Simulation summary

When SmHfZr4GeNbO16 (P2221) is calculated with DFT (r2SCAN) (remark: 4f moments left out), the net magnetic moment is 0.00 μB per atom.

We ran r2SCAN+rVV10 on RbPt2Se3 (R-3m) and found that its net magnetic moment is 0.00 μB per atom.

When FePt2Ag (P4/mmm) is calculated with DFT (LDA), the net magnetic moment is 0.85 μB per atom.

When CuInF5 (C2/c) is calculated with r2SCAN+U, the net magnetic moment is 0.00 μB per atom.

We ran DFT (r2SCAN) on CsNdS2 (P63/mmc) and found that its net magnetic moment is 0.75 μB per atom.

When Ta7Pb2C6 (P-3m1) is calculated with DFT (r2SCAN), the net magnetic moment is 0.00 μB per atom.

When Ti5Al2Sn (I4/mcm) is calculated with DFT (r2SCAN), the net magnetic moment is 0.26 μB per atom.

When GdReH9 (P63/mmc) is calculated with DFT (r2SCAN), the net magnetic moment is 0.00 μB per atom.

We ran DFT (r2SCAN) on Ti2B2C (P63/mmc) and found that its net magnetic moment is 0.00 μB per atom.

When Ti3FeN (Pm-3m) is calculated with DFT (r2SCAN), the net magnetic moment is 0.42 μB per atom.

We ran r2SCAN+rVV10 on KYbGeSe4 (P21) and found that its net magnetic moment is 0.00 μB per atom.

We ran HSE06+D3 on zinc blende BeS (F-43m) and found that its net magnetic moment is 0.00 μB per atom.